First-principles data

When perovskite LaNiO₃ (R3̄c) is calculated with r²SCAN+U, the calculated insulating-spin bandgap is 2.62 eV. When Ba4CrPa3O12 (Im-3m) is calculated with r2SCAN, the calculated insulating-spin bandgap is 3.07 eV.